Simulation summary

Pd(NO3)2 (P21/c), at 300 K
functional: r2SCAN+rVV10
median heat-carrier speed: 2.3 km s⁻¹

CdMgTe₂ (Pm, No. 6), at 300 K
functional: r2SCAN+rVV10
median group velocity of heat-carrying phonons along the direction of lowest thermal conductivity: 0.81 km s⁻¹
median phonon lifetime (heat-carrying modes, minimum-κ direction): 55 ps

PtZnTeO₆ (P3̄1c, No. 163), at 600 K
functional: r2SCAN
median velocity of phonons carrying heat along the best-conducting direction: 2.7 km s⁻¹
median relaxation time of heat-carrying phonons along the highest-κ direction: 6.4 ps

ScPS₄ (P1̄, No. 2), at 600 K
functional: r2SCAN+rVV10
median velocity of phonons carrying heat along the best-conducting direction: 2.5 km s⁻¹
median relaxation time of heat-carrying phonons along the highest-κ direction: 5.1 ps

Nb₄SiTe₄ (Pbam, No. 55), at 600 K
functional: r2SCAN+rVV10
median group velocity of heat-carrying phonons along the direction of lowest thermal conductivity: 1.2 km s⁻¹
median phonon lifetime (heat-carrying modes, minimum-κ direction): 84 ps

ZnLi₂GeO₄ (Pmn2₁, No. 31), at 300 K
functional: r2SCAN
median velocity of phonons carrying heat along the best-conducting direction: 2.5 km s⁻¹
median relaxation time of heat-carrying phonons along the highest-κ direction: 17 ps

ε-InSe (P6̄m2, No. 187), at 300 K
functional: r2SCAN+rVV10
median group velocity of heat-carrying phonons along the direction of lowest thermal conductivity: 0.88 km s⁻¹
median phonon lifetime (heat-carrying modes, minimum-κ direction): 72 ps

WSeS (P3̄m1, No. 164), at 600 K
functional: r2SCAN+rVV10
median velocity of phonons carrying heat along the best-conducting direction: 2.3 km s⁻¹
median relaxation time of heat-carrying phonons along the highest-κ direction: 33 ps

NpAgCsS₃ (Cmcm, No. 63), at 300 K
functional: r2SCAN+rVV10
median velocity of phonons carrying heat along the best-conducting direction: 1.3 km s⁻¹
median relaxation time of heat-carrying phonons along the highest-κ direction: 14 ps

HfInMnS₃ (Cmcm, No. 63), at 300 K
functional: r2SCAN
median velocity of phonons carrying heat along the best-conducting direction: 1.5 km s⁻¹
median relaxation time of heat-carrying phonons along the highest-κ direction: 1.6 ps

GeSiO₄ (P3₁21, No. 152), at 300 K
functional: r2SCAN
median velocity of phonons carrying heat along the best-conducting direction: 2.7 km s⁻¹
median relaxation time of heat-carrying phonons along the highest-κ direction: 13 ps

ScPSe₂S₂ (P1̄, No. 2), at 300 K
functional: r2SCAN+rVV10
median velocity of phonons carrying heat along the best-conducting direction: 2.1 km s⁻¹
median relaxation time of heat-carrying phonons along the highest-κ direction: 13 ps